Calculated properties

When a dilute Ga solute in ThCr2Si2-type SrCo2Si2 (I4/mmm) is calculated with r2SCAN (remark: it replaces Si), the ΔH_sol at saturation is 0.40 eV and the volume change is 3.9 Å³ per solute atom.
When a dilute Mo solute in MnP-type PdGe (Pnma) is calculated with r2SCAN (remark: it replaces Pd), the ΔH_sol at saturation is 0.65 eV and the volume change is 0.2 Å³ per solute atom.